Simulation summary

[DFT-PBEsol] monoclinic AlInN5Sc3 (space group P2/m): volume of the conventional unit cell = 218.8 Å³, number of formula units Z = 2, volume per atom = 10.94 Å³
[r2SCANh] orthorhombic K2PdS (space group Cmcm): volume of the conventional unit cell (Z = 4) = 396.2 Å³
[MACE-MPA-0 (machine-learned potential)] tetragonal AgIn4 (space group I4/mmm): volume of the conventional unit cell (10 atoms) = 248.8 Å³, volume per atom = 24.88 Å³
[EAM (force field)] tetragonal AgCo4Cu3 (space group I4/mmm): volume of the conventional unit cell (Z = 2) = 196.0 Å³
[DFT-r2SCAN] AuInSTe (space group R3m): volume of the conventional unit cell (hexagonal axes) = 353.6 Å³, number of atoms in the cell = 12
[r2SCAN+D4] rhombohedral Sb8Se3 (space group R-3m): volume of the conventional unit cell (hexagonal axes) = 971.2 Å³, number of formula units Z = 3, volume per atom = 29.43 Å³
[DFT-PBEsol] orthorhombic Fe4MnNi3 (space group Pmm2) (remark: doubtful): volume of the conventional unit cell = 84.90 Å³, number of atoms in the cell = 8
[DFT-PBE] rhombohedral magnesium germanium nitride (space group R-3m): volume of the conventional unit cell (hexagonal axes, Z = 3) = 116.6 Å³
[r2SCAN+rVV10] CsCuSCl5 (space group C2/c): volume of the conventional unit cell = 865.9 Å³, number of formula units Z = 4
[DFT-r2SCAN] orthorhombic AsRaRb (space group Pnma): volume of the conventional unit cell = 500.0 Å³, number of atoms in the cell = 12, volume per atom = 41.67 Å³
[SOGGA11] trigonal O6Ru2Sr (space group P-31m): volume of the conventional unit cell = 131.1 Å³, number of atoms in the cell = 9, volume per atom = 14.57 Å³
[MS-B86bl] cubic Fe3In (space group Pm-3m): volume of the conventional unit cell (4 atoms) = 54.58 Å³, volume per atom = 13.65 Å³
[DFT-r2SCAN] orthorhombic GeSnYb (space group Cmcm): volume of the conventional unit cell (12 atoms) = 287.4 Å³
[DFT-r2SCAN] rhombohedral AlBaPdZn (space group R3m): volume of the conventional unit cell (hexagonal axes, 12 atoms) = 298.5 Å³, volume per atom = 24.88 Å³
[DFT-r2SCAN] orthorhombic Co2FePt5 (space group Cmmm): volume of the conventional unit cell = 226.2 Å³, number of formula units Z = 2, volume per atom = 14.14 Å³
[PET-MAD-S 1.6 (machine-learned potential)] YBiMo2N6 (space group C2/c): volume of the conventional unit cell (40 atoms) = 619.3 Å³